cubic Mn₈O (Fm3̄m, No. 225) by DFT-PBEsol (remark: doubtful) → unit cell volume 364.3 Å³, number of formula units Z 4
monoclinic InAlPSb (P2₁/m, No. 11) by DFT (LDA) → unit cell volume 173.8 Å³, number of formula units Z 2
tetragonal Na₂InAlS₄ (I4̄, No. 82) by r2SCAN+rVV10 → unit-cell volume 381.1 Å³, number of formula units Z 2
orthorhombic ZrTi₂N₃ (Immm, No. 71) by DFT-PBE → unit cell volume (12 atoms) 126.1 Å³
tetragonal Zr₄W (I4/m, No. 87) by DFT-HSE06 → volume of the unit cell 217.7 Å³, number of formula units Z 2
TiAlMo12 (P2/m) by DFT-PBEsol → unit cell volume (Z = 1) 213.4 Å³
HfPt4Al (P4/mmm) by DFT-r2SCAN → unit cell volume 185.5 Å³, number of atoms in the cell 12, volume per atom 15.46 Å³
skutterudite Sn3Ir2Te3 (R-3) by DFT-r2SCAN → unit cell volume (hexagonal axes, 96 atoms) 2495 Å³
orthorhombic SrMg₄ (Fmmm, No. 69) by HSE12s → unit cell volume 605.0 Å³, number of formula units Z 4, volume per atom 30.25 Å³
tetragonal Ca₂NiAuN (P4/mmm, No. 123) by OFR2 → conventional cell volume (Z = 1) 87.82 Å³
triclinic Mg₂ScWS₃O₃ (P1, No. 1) by DFT-r2SCAN → unit cell volume 157.9 Å³, number of formula units Z 1, volume per atom 15.79 Å³
orthorhombic KNp₂Te₆ (Immm, No. 71) by DFT-r2SCAN → unit cell volume (Z = 2) 641.0 Å³
tetragonal RhGa₃ (P4₂/mnm, No. 136) by DFT-PBEsol → unit cell volume (16 atoms) 273.3 Å³
C49 HfGe₂ by DFT-PBEsol → unit-cell volume 209.5 Å³, number of formula units Z 4
orthorhombic SrGaAlTe₄ (I222, No. 23) by DFT-PBE → volume of the unit cell (Z = 2) 474.9 Å³
tetragonal Zr₂VAg (P4/mmm, No. 123) by DFT (LDA) → unit-cell volume (Z = 1) 72.01 Å³, volume per atom 18.00 Å³
rhombohedral WMo₆ (R3̄m, No. 166) by r2SCAN+D4 → unit-cell volume (hexagonal axes) 327.2 Å³, number of formula units Z 3, volume per atom 15.58 Å³
monoclinic CoTiAs₂O₆ (P2₁/c, No. 14) by r2SCAN+U → cell volume V (Z = 2) 221.8 Å³, volume per atom 11.09 Å³
tetragonal Mg₂SSe (P4̄m2, No. 115) by DFT-r2SCAN → volume of the unit cell 97.27 Å³, number of formula units Z 1, volume per atom 24.32 Å³
triclinic Bi₂Cl₂I₃Br (P1, No. 1) by DFT (LDA) → cell volume V (8 atoms) 291.4 Å³, volume per atom 36.43 Å³
rhombohedral Pb₃HgSe₂Te₂ (R3m, No. 160) by DFT-r2SCAN → cell volume (hexagonal axes) 741.1 Å³, number of atoms in the cell 24, volume per atom 30.88 Å³
hexagonal Ba₃ZnRu₂O₉ (P6₃/mmc, No. 194) by DFT-r2SCAN → cell volume (Z = 2) 410.4 Å³, volume per atom 13.68 Å³
hexagonal TiNiCd (P6̄2m, No. 189) by DFT-r2SCAN (remark: doubtful: it relaxed to a cell whose proportions differ from the given one's by over 8%) → unit cell volume (Z = 3) 138.7 Å³, volume per atom 15.41 Å³
Mo2Nb4C3N3 (P3m1) by MACE-MPA-0 (machine-learned potential) → unit cell volume (Z = 1) 129.7 Å³
Mo2WPt6Cu2Ni (Amm2) by MACE-MPA-0 (machine-learned potential) → cell volume V (24 atoms) 352.8 Å³
BaPbZr2O6 (Cmmm) by DFT (LDA) → unit cell volume (20 atoms) 279.9 Å³
monoclinic TiNbC (Cm, No. 8) by DFT-PBEsol → conventional cell volume 238.1 Å³, number of formula units Z 6
orthorhombic Pb₂SICl (Pnma, No. 62) by r2SCAN+rVV10 → unit cell volume (20 atoms) 635.6 Å³
Zr2Ti2Fe2As3 (P1) by DFT-PBEsol → volume of the unit cell (Z = 2) 270.0 Å³
orthorhombic Ge₂Pb₅C (Pmm2, No. 25) by DFT-HSE06 (remark: doubtful: it relaxed to a cell whose proportions differ from the given one's by over 8%) → cell volume 220.5 Å³, number of formula units Z 1, volume per atom 27.56 Å³
monoclinic Ba₂Zn (C2/m, No. 12) by HISS → volume of the unit cell (6 atoms) 269.0 Å³
trigonal Fe₃Co₁₀Ni (P3m1, No. 156) by EAM (force field) → unit cell volume 156.3 Å³, number of atoms in the cell 14, volume per atom 11.16 Å³